Simulation summary

crystal & space group & functional & remark & result \\
\hline
C13H6O4S5 & No. 8 & r²SCAN+rVV10 & - & unit cell volume (56 atoms) 724.1 Å³ \\
BaIn3Mg2 & No. 194 & DFT-r2SCAN & - & unit cell volume 350.5 Å³; number of formula units Z 2; volume per atom 29.21 Å³ \\
C4LaN8RbSi & No. 82 & DFT-r2SCAN & - & unit cell volume (Z = 2) 498.0 Å³ \\
Co2Fe2Mn3 & No. 69 & DFT-PBEsol & - & unit cell volume (28 atoms) 299.1 Å³; volume per atom 10.68 Å³ \\
As2CdMg2 & No. 156 & DFT-HSE06 & - & unit cell volume 108.8 Å³; number of formula units Z 1 \\
SrTiO3 (strontium titanate) & No. 87 & DFT-r2SCAN & - & unit cell volume 565.2 Å³; number of formula units Z 8; volume per atom 14.13 Å³ \\
ReRh3W2 & No. 11 & DFT-r2SCAN & - & unit cell volume 172.9 Å³; number of formula units Z 2 \\
C3In5N & No. 186 & PET-OMat-S (machine-learned potential) & - & unit cell volume 309.9 Å³; number of formula units Z 2 \\
SrBe2PAs & I4mm & SevenNet-l3i5 (machine-learned potential) & - & unit cell volume 178.5 Å³; number of formula units Z 2 \\
Ga2NiZn2 & No. 224 & DFT-r2SCAN & - & unit cell volume (Z = 2) 164.6 Å³ \\
Ag4Au5Mn & P2/m & HSEsol & not the ground state & unit cell volume 167.9 Å³; number of atoms in the cell 10 \\
Ti5Tl3 & No. 65 & DFT-PBEsol & - & unit cell volume (Z = 2) 295.0 Å³ \\